First-principles data

[PBE0] m-zirconium dioxide, Hf–F complex (Hf_{Zr}–F_{i}) (remark: Hf_Zr–F_i(+1) can rearrange into a lower defect; Hf_Zr–F_i can rearrange into a lower defect; F_i(+1) can rearrange into a lower defect; F_i can rearrange into a lower defect): complex binding energy (positive means attraction) for Hf_{Zr}^× + F_{i}^• → (Hf_{Zr}–F_{i})^• = 0.01 eV
[DFT-HSE06] m-hafnia, Ti–Zr complex (Ti_{Hf}–Zr_{Hf}): complex binding energy (positive means attraction) for Fermi level at the host's own trapped hole's level = -0.01 eV, complex binding energy (positive means attraction) for Fermi energy at mid-gap = 0.01 eV, complex binding energy (positive means attraction) for Fermi energy at the conduction band edge = -0.04 eV, complex binding energy (positive means attraction) for neutral defects = 0.01 eV
[DFT-HSE06] wurtzite gallium nitride, As–F complex (As_{N}–F_{N}): complex binding energy (positive means attraction) for Fermi energy at the valence band edge = -0.26 eV, complex binding energy (positive means attraction) for Fermi energy at mid-gap = 0.15 eV, complex binding energy (positive means attraction) for Fermi energy at the conduction band edge = 1.10 eV, complex binding energy (positive means attraction) for neutral defects = 1.10 eV